Calculated properties

When MgV3O8 in C2/c is calculated with r2SCAN+U shifted to the HSE06 gap, the static refractive index n(0) is 2.10, the high-frequency dielectric constant ε∞ is 4.42, the index of refraction n for 589 nm light is 2.19, the long-wavelength birefringence is 0.045, the birefringence at 589 nm is 0.052 and the Abbe no. is 16. We ran DFT (r2SCAN) on PtInGa2 in Cmcm and found that its first-neighbor distance r(Pt–In) is 2.65 Å and its nearest-neighbour Ga–Ga distance is 2.66 Å. We ran DFT (r2SCAN) on TaAl₂ in Pnma and found that its ρ_calc is 8.13 g cm⁻³, its formation energy with respect to competing phases is 40 meV per atom, its energy of cohesion is 5.36 eV/atom and its total density of states (TDOS) at EF is 0.42 per eV per atom. We ran DFT (r2SCAN) on Ba₂Ti₆O₁₁N₂ in Cm and found that its Ba 5p PDOS per atom integrated over occupied states is 5.9, its occupied Ba 5p band center relative to the valence band maximum is -10.96 eV, its Ti 3d PDOS per atom integrated over occupied states is 2.0, its occupied Ti 3d band center relative to the valence band maximum is -3.31 eV, its O 2p PDOS per atom integrated over occupied states is 5.0 and its occupied O 2p band center relative to the valence band maximum is -2.81 eV. When Ba₂CuZnFe₂F₁₄ in C2/c is calculated with hybrid DFT (HSE06), the maximum absolute local magnetic moment on Fe (atomic-sphere integration) is 4.10 μ_B, the maximum absolute local magnetic moment on Cu (atomic-sphere integration) is 0.82 μ_B and the maximum absolute local magnetic moment on F (atomic-sphere integration) is 0.10 μ_B. We ran DFT (r2SCAN) on Mg4Pt2AlSi in P-6m2 and found that its imaginary part of the dielectric constant due to interband transitions at 3 eV is 14 and its imaginary part of the dielectric constant due to interband transitions at 5 eV is 7.8. We ran DFT (r2SCAN) on Ni₂GaAs in P2₁/c and found that its unscreened intraband plasma energy is 3.93 eV, its lowest unscreened intraband plasma energy over electric-field directions is 3.58 eV, its first (lowest) plasmon energy is 18.44 eV, its −ε1/ε2 at 633 nm is 0.02, its opaque-surface solar absorptance α_sol is 43 % and its light transmittance τv of a 10 nm layer is 24 %. When Ti₃TaNb in C2/m is calculated with hybrid DFT (HSE06), the density of states within about 0.2 eV of the Fermi energy is 0.880 states/eV per atom.